Simulation summary

Compound	Space group	Method	Maximum phonon frequency at Γ (simulation cell) [cm^-1]
La₅Si₂O₁₂	C2/m	SevenNet-0 (machine-learned potential)	652.9